Calculated properties

We ran r2SCAN meta-GGA on PdAuAl (space group P-62m, #189) and found that its unscreened free-electron (Drude) plasma energy is 5.37 eV, its smallest principal Drude plasma energy ħω_p is 5.17 eV, its plasmonic FOM (−Re ε/Im ε) at 633 nm is 0.24, its total solar absorptance of an opaque surface is 38 %, its light transmittance τ_v of a 10 nm layer is 19 % and its hyperbolic bandwidth is 0.00 eV. When substitutional germanium on the niobium site in A15 Nb₃Ir (substitution level 1/24) is calculated with optB86b-vdW, the density of states within about 0.4 eV of the Fermi energy is 0.756 states/eV per atom. When CoCrO3 (space group R-3) is calculated with r2SCAN meta-GGA, the density is 5.86 g/cm³, the energy relative to the most stable decomposition products is 22 meV atom⁻¹ and the cohesive energy per atom is 5.21 eV/atom. We ran r2SCAN meta-GGA on CePd₂Ga₃ (space group P6/mmm, #191) (remark: the magnetic order is undecided) and found that its maximum local magnetic moment is 0.90 μ_B, its volume magnetization μ_0M is 0.00 T, its Fermi-level spin polarization magnitude is 0.00 % and its E(lowest non-FM order) − E(FM) is -2 meV per magnetic atom. We ran r2SCAN meta-GGA on Pd₁₄AgSn (space group P4/mmm, #123) and found that its E_f is -0.14 eV/atom. We ran r2SCAN+U on Ti₂VO₆ (space group P4₂/mnm, #136) and found that its splitting between the top valence band and the next same-spin band is 0.00 eV. When MgSe2O5 (space group Pbcn) is calculated with r2SCAN meta-GGA, the bulk modulus B is 64 GPa. When Sr₂ZnSi₂O₇ (space group P-42₁m, #113) (for T = 600 K) is calculated with r2SCAN meta-GGA, the cutoff frequency for 50% of the phonon heat transport in 100 nm grains is 56 cm⁻¹ and the cutoff frequency for 90% of the phonon heat transport in 100 nm grains is 267 cm⁻¹. We ran r2SCAN+rVV10 on TaInAsSe (space group P3m1) and found that its density is 8.14 g/cm³, its energy relative to the most stable decomposition products is 237 meV atom⁻¹, its cohesive energy per atom is 4.61 eV/atom and its electronic density of states at the Fermi level N(E_F) is 0.50 per eV per atom. When the (011) surface plane of CrTaO₄ (space group P2/c, #13) is calculated with r2SCAN meta-GGA, the surface energy is 1.49 J m⁻². We ran r2SCAN+rVV10 on TeS₂ (space group C2, #5) (for T = 300 K) and found that its cutoff frequency for 50% of the phonon heat transport in 100 nm grains is 46 cm⁻¹ and its cutoff frequency for 90% of the phonon heat transport in 100 nm grains is 114 cm⁻¹. We ran PBEsol+DMFT on substitutional molybdenum on the titanium site in ordered Hf₀.₅Ti₀.₅Mn₂ (space group F-43m, #216) (substitution level 1/4) and found that its long-time d-shell moment in the paramagnet (maximum over sites) is 0.927 μ_B and its largest instantaneous d-electron local moment is 2.239 μ_B.